Ag2HgPbS2Te2 in #42; HSE12+SOC; unit-cell volume (32 atoms) 949.9 Å³
grossite CaAl4O7; PBE+D3; volume of the unit cell 601.0 Å³; number of formula units Z 4
Ag4SeS in #74; r²SCAN; unit cell volume 497.5 Å³; number of formula units Z 4
Y3Ir3Ga in #63; r²SCAN; cell volume V 577.4 Å³; number of atoms in the cell 28
ZrTaNb2Ge2 in #99; r²SCAN; unit-cell volume (Z = 1) 106.9 Å³
LaScGe in #139; r²SCAN; volume of the conventional unit cell (12 atoms) 312.8 Å³
CrAlGe in #22; r²SCAN; cell volume V 347.5 Å³; number of atoms in the cell 24
FePd2PtNi4 in #10; EAM (force field); conventional cell volume 296.7 Å³; number of formula units Z 3
PbTi3O7 in #11; PBEsol; volume of the unit cell (22 atoms) 264.6 Å³
CaRuCoSi2 in #119; LDA; unit cell volume 153.1 Å³; number of atoms in the cell 10
Pb4C3Ge in P-4m2; SevenNet-0 (machine-learned potential) (remark: doubtful: it relaxed to a cell whose proportions differ from the given one's by over 8%); volume of the unit cell 179.6 Å³; number of formula units Z 1
ZrFeRhIn in #216; r²SCAN; unit cell volume 256.8 Å³; number of formula units Z 4